DFT results

formula	space group	system	theory	remark	result
Ag₂Sr₅O₈	I4/mmm	-	r²SCAN	-	electron effective mass in the ab plane 0.44 m_e; electron effective mass along c 3.1 m_e
Zn₂AuCu	Pmmn	-	r²SCAN	-	zz component of the Cu electric-field-gradient tensor in its principal axis system -1.51 ×10²¹ V/m²; EFG asymmetry parameter η at the Cu site 0.74; absolute value of eQV_zz/h at the copper nucleus 8.03 MHz; highest nuclear quadrupole resonance frequency of copper 4.37 MHz; zz component of the Zn electric-field-gradient tensor in its principal axis system 0.38 ×10²¹ V/m²; EFG asymmetry parameter η at the Zn site 0.35
CuCsS₃	C2/c	-	r²SCAN+rVV10	-	volume 25 Å³/atom
WSi2	C2/m	(010) surface	PBEsol	-	surface energy per unit area 2.3 J/m2
K2AlF5	P4/mmm	-	r²SCAN	-	maximum polar LO phonon wavenumber 702 1/cm
PbCoFeMo	F-43m	in the CrFeCoPb lattice	r²SCAN	-	net magnetic moment μ 0.8 μ_B/atom
MgCoSn2V3(PO4)6	P1	-	r²SCAN+U	-	hole mass along an axis tilted 14° from [10−1] 36 m_e
LiBiTi2O6	P4mm	-	vdW-DF3-opt1	doubtful: the cell is unstable against strain in DFT	bulk modulus 77 GPa
CuCl₂	C2/m	in the CuBr₂ lattice	LDA	-	net magnetic moment μ 0.3 μ_B/atom
KLaMnTe3	Cmcm	-	r²SCAN+rVV10	-	formation enthalpy -1.3 eV atom⁻¹
InGa3O6	P-1	Si on Ga's site, site 2i at 0.11 0.17 0.71	HSE06	further charges may be stable	(+/0) level relative to the valence band maximum 3.73 eV; (+/0) level's depth below the conduction band minimum 0.03 eV
Al2MoO4(TeO3)2	Pnma	-	r²SCAN	-	calculated smallest direct gap including spin–orbit coupling (SOC) 3.44 eV
BaCuAg2In	I4mm	+1.5% uniaxial strain along [001]	r²SCAN	-	calculated band gap 0.0 eV
Ag₂EuSiSe₄	I222	-	r²SCAN+rVV10 shifted to the HSE06 gap	-	refractive index at 589 nm for light polarized along a 2.96; refractive index along the b axis at 589 nm 3.06; refractive index n_c at 589 nm 2.73
Pd₃NiMn	Cmcm	-	r²SCAN	-	DOS at the Fermi level 0.58 per eV per atom
Ca2InBiN	P4/mmm	-	r²SCAN	-	ħω_p 3.62 eV; RMS Fermi velocity 8.44 ×10⁵ m/s; resistivity–mean free path product (ρλ) 32.7 ×10⁻¹⁶ Ω m²; smallest principal plasma frequency 2.93 eV; maximum plasma energy ħω_p 4.70 eV; ρ_0λ along the best axis 20.9 ×10⁻¹⁶ Ω m²
SnSr₂SbP	P2₁/m	mobile electrons	r²SCAN with spin–orbit coupling	The undoped crystal's own electrons and holes change the coefficient by 10 μV/K or more up to 10¹⁸ per cm³ at 900 K, and the second set's often at heavier doping and lower temperature too. Those values hang on the gap, and on giving electrons and holes the same relaxation time. r2SCAN usually makes a gap too narrow. HSE06 gives these bands a gap of 0.83 eV	peak relaxation-time-normalized power factor at 300 K 11 ×10¹⁰ W/(m K² s); peak relaxation-time-normalized power factor at 600 K 27 ×10¹⁰ W/(m K² s); peak relaxation-time-normalized power factor at 900 K 41 ×10¹⁰ W/(m K² s)
NaHF₂(11-20) covered by InSbS₃(001)	-	-	r²SCAN+rVV10	-	W_sep 0.17 J/m2; shortest interatomic distance across the interface 2.70 Å; interface dipole 0.25 eV
amorphous W65Si35	-	-	r²SCAN	a learned potential made the glass	density ρ 14.3 g cm⁻³
Au12Zn3Cu	Im-3m	-	SG4	-	calculated band gap 0.0 eV
MgFrI₃	P6₃/mmc	-	r²SCAN+rVV10	-	E_hull 0.0 meV per atom; density ρ 5.12 g cm⁻³; ΔE_f with SOC -1.448 eV atom⁻¹
half-Heusler SnAuY	F-43m	(110) surface plane, SnAuY termination above SnAuY, from the bulk band edges	HSE06	-	surface electron affinity (EA) 3.8 eV
Tl2MnSiTe4	I-42m	-	HSE06	-	volume 32 Å³/atom
ordered ZnS₀.₅Te₀.₅	R3m	ε_biax = +2% in the (10-10) plane	r²SCAN	-	c-axis lattice parameter 20.38 Å; density ρ 4.912 g cm⁻³; avg. NN distance r_NN 2.430 Å; smallest first-neighbour distance of zinc 2.349 Å; d_max from Zn to its first coordination shell 2.675 Å; strain along the (10-10) plane normal -1.427 %